Computed values

crystal; space group; theory; width of hyperbolic range [eV]; mean interband ε2 from 800 to 2500 nm
Ga4Al3; C2/m; r2SCAN; 0.00; 113
BaPt2ZnSn; I-4m2; r2SCAN; 0.00; 28
Sr2PtCuGa4; Amm2; r2SCAN; 0.00; 34
Ti5VC4; C2/m; r2SCAN; 0.00; 37
HfNb2Mo; P4/mmm; r2SCAN; 0.00; 37
Y2AgAu6; C2/m; r2SCAN; 0.00; 33
CaAg8Zn4; I4/mmm; r2SCAN; 0.00; 40
RhPdB; Fdd2; r2SCAN; 0.00; 46
Pd3Ge4; R-3m; r2SCAN; 0.00; 37
Hf2TaNi; P4/mmm; r2SCAN; 0.00; 53
Sc3MgO; Pmmm; r2SCAN; 0.00; 26
CaRhIn4; Pmma; r2SCAN; 0.00; 27
Sr3Cu4Zn4; C2/m; r2SCAN; 0.00; 36
Ca2Zn15In2; R-3m; r2SCAN; 0.00; 63
SrCoSi2; Cmcm; r2SCAN; 0.00; 26
V7Ga3H2; Cmmm; r2SCAN; 0.00; 48